DFT results

Compound & Space group & Functional & Bulk modulus K [GPa] & measured \\
\hline
ordered Mg0.2Hg0.8Se0.4Te0.6 & No. 119 & SG4 & 43 & - \\
Pt3TlO4 & No. 225 & r2SCAN meta-GGA & 179 & - \\
RhCoFe2 & No. 123 & r2SCAN meta-GGA & 199 & - \\
Al4Ag5 & No. 139 & EAM (force field) & 107 & - \\
AlMn3Nb2 & No. 194 & r2SCAN meta-GGA & 113 & - \\
Al4PdTi3 & No. 123 & r2SCAN meta-GGA & 130 & - \\
HfNbSb & Pnma & r2SCAN meta-GGA & 148 & - \\
Zn2Ba2Si & No. 12 & r2SCAN meta-GGA & 31 & - \\
Ag4MgLa5 & No. 123 & r2SCAN meta-GGA & 49 & - \\
Ti2GeC MAX phase & No. 194 & BLYP & 138 & bulk modulus 211 GPa (298 K, compression) \\
Hf7PtBa4Ra4O24 & No. 215 & r²SCAN+rVV10 & 175 & - \\
MoNiH6 & No. 166 & r2SCAN meta-GGA & 157 & - \\
SnCd4Se2Te3 & No. 166 & PET-OMat-S (machine-learned potential) & 46 & - \\
CuNbZr & No. 129 & r2SCAN meta-GGA & 136 & - \\
In5CuSe8 & No. 111 & r2SCAN meta-GGA & 33 & - \\
Lu2OsB6 & Pbam & r2SCAN meta-GGA & 229 & - \\
PtNi3Ge2 & No. 99 & r2SCAN meta-GGA & 192 & - \\
NiZnScMg & No. 216 & DFT (PBEsol) & 90 & - \\
ZrCaSb2 & No. 166 & r²SCAN+rVV10 & 61 & - \\
ordered MgSn0.25Ge2.75Se6 & No. 146 & r²SCAN+rVV10 & 34 & - \\
ZnCuF5 & No. 14 & r²SCAN+U & 59 & - \\
HgY & No. 221 & r2SCAN meta-GGA & 74 & - \\
Mo3W2Ta & No. 123 & DFT (PBEsol) & 284 & - \\
PtNi4Hf & No. 216 & r2SCAN meta-GGA & 225 & - \\